First-principles data

PBEsol predicts that Cu$_2$Sr$_3$O$_5$ in Immm has a cell volume of 273.5 Å³ and a number of atoms in the cell of 20. PBEsol gives ZrTaC$_2$ in Pmmn a cell volume (Z = 2) of 94.16 Å³. r2SCAN predicts that PdAu in R-3m has a cell volume (hexagonal axes, 6 atoms) of 97.19 Å³. LDA predicts that Cd2SeTe in P3m1 has a cell volume (4 atoms) of 122.0 Å³ and a volume per atom of 30.50 Å³. MACE-MPA-0 (machine-learned potential) gives Al$_4$W$_2$Nb$_5$Ti in I4mm a cell volume (Z = 2) of 401.4 Å³. PBEsol predicts that V$_2$LuLaO$_8$ in I$\bar{4}$m2 has a cell volume (Z = 2) of 330.4 Å³. PBEsol predicts that NiPd$_2$Si$_6$ in Immm has a cell volume (Z = 2) of 268.0 Å³ and a volume per atom of 14.89 Å³. r2SCAN+D4 gives AsSeS in C2/m a cell volume of 273.5 Å³, a number of formula units Z of 4 and a volume per atom of 22.79 Å³.